Zr2In3Al3 (P-4m2) was studied in GGA-PBE, where its unit cell volume (8 atoms) equals 159.9 Å³.
Within GFN1-xTB (tight binding), GaBAl₆P₈ (P1, No. 1) is found to have a unit cell volume of 325.2 Å³ and a number of atoms in the cell of 16.
InGaMgO₄ (R3m, No. 160) was studied in LDA, where its unit cell volume (hexagonal axes) equals 241.9 Å³ and its number of formula units Z equals 3.
Sc₃As₂Te (I4/mmm, No. 139) was studied in r²SCAN, where its unit cell volume (Z = 2) equals 265.7 Å³ and its volume per atom equals 22.14 Å³.
Within optB88-vdW, zinc-blende HgTe is found to have a unit cell volume of 301.3 Å³ and a number of formula units Z of 4.
La₁₀ZnAgPb₆ (P3̄1m, No. 162) was studied in vdW-DF3-opt1, where its unit cell volume equals 559.5 Å³, its number of atoms in the cell equals 18 and its volume per atom equals 31.08 Å³.
BiSb₂Te₃ (P3̄m1, No. 164) was studied in r2SCAN+D4, where its unit cell volume (12 atoms) equals 402.7 Å³.
Within SCAN, L12 Pt₃Sn is found to have a unit cell volume of 63.15 Å³, a number of atoms in the cell of 4 and a volume per atom of 15.79 Å³.
Within r2SCAN+U, RaLaNiRuO₆ (I4̄, No. 82) is found to have a unit cell volume of 257.8 Å³, a number of formula units Z of 2 and a volume per atom of 12.89 Å³.
Within r2SCAN+rVV10, RbTlAgCl₆ (C2, No. 5) is found to have a unit cell volume of 553.3 Å³, a number of formula units Z of 2 and a volume per atom of 30.74 Å³.
Lu₃ScS₄F₄ (I4mm, No. 107) was studied in r²SCAN, where its unit cell volume (Z = 2) equals 358.9 Å³.
LaAu (Pnma, No. 62) was studied in r2SCAN+rVV10, where its unit cell volume (8 atoms) equals 217.0 Å³ and its volume per atom equals 27.12 Å³.
Within r2SCAN+rVV10, Os₂AlSi₂ (P3̄m1, No. 164) is found to have a unit cell volume (Z = 1) of 72.65 Å³.
Within HSEsol, CoBiS (Pmn2₁, No. 31) is found to have a unit cell volume (Z = 2) of 104.8 Å³.
Within r²SCAN, Na2Tl5Ag3Mg2Hg2S14 (C222) is found to have a unit cell volume (Z = 2) of 1447 Å³ and a volume per atom of 25.84 Å³.
Within HSE12s, CoPS (Pmn2₁, No. 31) is found to have a unit cell volume of 80.94 Å³ and a number of formula units Z of 2.
CaBe2Ge2-type ThCo₂P₂ was studied in PET-OMat-S (machine-learned potential), where its unit cell volume equals 147.7 Å³, its number of atoms in the cell equals 10 and its volume per atom equals 14.77 Å³.
ScY₂AlO₆ (R3, No. 146) was studied in MACE-MPA-0 (machine-learned potential), where its unit cell volume (hexagonal axes) equals 372.4 Å³, its number of formula units Z equals 3 and its volume per atom equals 12.41 Å³.
Within HSE, Ag₂Te (P2₁/c, No. 14) is found to have a unit cell volume of 315.5 Å³, a number of formula units Z of 4 and a volume per atom of 26.29 Å³.
ZrInAl2 (P4/mmm) was studied in r²SCAN, where its unit cell volume (4 atoms) equals 75.00 Å³.
Within r2SCAN+rVV10, TlCl (I41/amd) is found to have a unit cell volume (Z = 8) of 475.5 Å³.
Within r2SCAN+rVV10, K₂MnCr₂Se₆ (C2/m, No. 12) is found to have a unit cell volume of 538.1 Å³, a number of atoms in the cell of 22 and a volume per atom of 24.46 Å³.
Within r²SCAN, PaPt₂AlSi (P4/nmm, No. 129) is found to have a unit cell volume of 176.9 Å³ and a number of atoms in the cell of 10.
ordered Cd₀.₇₅Hg₀.₂₅S₀.₂₅Te₀.₇₅ (Pm, No. 6) was studied in Stillinger-Weber (force field), where its unit cell volume equals 251.6 Å³, its number of atoms in the cell equals 8 and its volume per atom equals 31.45 Å³.
BaIr₂Sn₂ (P2₁/c, No. 14) was studied in r²SCAN, where its unit cell volume equals 511.8 Å³ and its number of formula units Z equals 4.
Within r²SCAN, NaBO₂ (R3̄c, No. 167) is found to have a unit cell volume (hexagonal axes, Z = 18) of 769.0 Å³.
PoS2 (P-1) was studied in rVV10, where its unit cell volume (3 atoms) equals 81.53 Å³.
Ca3Zn (Cmcm) was studied in GGA-PBEsol, where its unit cell volume equals 523.8 Å³ and its number of atoms in the cell equals 16.
Magnéli phase V₅O₉ was studied in GGA-PBEsol, where its unit cell volume equals 274.7 Å³ and its number of atoms in the cell equals 28.
Within r²SCAN, EuSb₂O₄Cl (P4/mmm, No. 123) is found to have a unit cell volume (8 atoms) of 127.8 Å³.
LaPdPb₂Si (I4mm, No. 107) was studied in HSE, where its unit cell volume (10 atoms) equals 245.0 Å³ and its volume per atom equals 24.50 Å³.
Ru (Cmcm, No. 63) was studied in TM, where its unit cell volume (4 atoms) equals 54.08 Å³.